Crystal  Symmetry  Method  Result
BiAgCs₂  P6₃/mmc  HSEsol  conventional cell volume (8 atoms) 334.6 Å³; volume per atom 41.83 Å³
W₄V₂O₁₇  P2/m  DFT-r2SCAN  conventional cell volume (Z = 1) 323.2 Å³
W₃Mo₃Nb₂Ta₄  I4/mmm  DFT-PBEsol  conventional cell volume (24 atoms) 393.6 Å³; volume per atom 16.40 Å³
PbMgF₆  R3̄  DFT-HSE06  conventional cell volume (hexagonal axes, Z = 3) 360.6 Å³
Sn₂ScN₃  P3̄m1  r2SCAN+SOC  conventional cell volume 79.38 Å³; number of atoms in the cell 6
Mo₄TiN₃  P2₁/m  DFT-r2SCAN  conventional cell volume 182.9 Å³; number of formula units Z 2
BeZn2GeP2Se2  P-4m2  DFT-r2SCAN  conventional cell volume 159.0 Å³; number of formula units Z 1
AlRbSiO₄  I4̄  PET-MAD-S 1.6 (machine-learned potential)  conventional cell volume (Z = 2) 226.8 Å³
Hf₅Sb₃  Pnma  r2SCAN+rVV10  conventional cell volume (Z = 4) 693.1 Å³
ZnErCsSe₃  Cmcm  MS2  conventional cell volume (Z = 4) 711.8 Å³
Al₃FeRb₂  C2/m  DFT-r2SCAN  conventional cell volume (72 atoms) 2787 Å³
TlNa₃As₂  Ibam  r2SCAN+rVV10  conventional cell volume (24 atoms) 678.0 Å³
Pt2AlO4  Fd-3m  DFT-PBE  conventional cell volume 667.0 Å³; number of formula units Z 8
zinc-blende mercury selenide  F4̄3m  revPBE+D3  conventional cell volume 232.5 Å³; number of formula units Z 4
Cu₄SrBa  Immm  DFT-HSE06  conventional cell volume 292.4 Å³; number of formula units Z 2
antiperovskite ZnCo₃N  -  DFT-r2SCAN  conventional cell volume (Z = 1) 51.45 Å³
MgAl2Se4  R-3m  r2SCAN+rVV10  conventional cell volume (hexagonal axes) 503.2 Å³; number of formula units Z 3
Zn₂Cs₂Si₈O₁₉  C2  DFT-r2SCAN  conventional cell volume 872.3 Å³; number of atoms in the cell 62
La2MgAg3Zn4  P-4m2  DFT-r2SCAN  conventional cell volume 213.3 Å³; number of atoms in the cell 10; volume per atom 21.33 Å³
Mg2Sc4Sn3Si  Amm2  DFT-PBEsol  conventional cell volume 429.7 Å³; number of formula units Z 2; volume per atom 21.48 Å³
CoVO4  Cmmm  PET-MAD-S 1.6 (machine-learned potential)  conventional cell volume 108.2 Å³; number of atoms in the cell 12
Ba₄AsO₆  R3̄c  MACE-MPA-0 (machine-learned potential)  conventional cell volume (hexagonal axes, 66 atoms) 1216 Å³
CuLuGe  P6₃mc  DFT-r2SCAN  conventional cell volume 105.8 Å³; number of formula units Z 2
AlScN₂  P4/mmm  DFT-PBE  conventional cell volume 40.73 Å³; number of formula units Z 1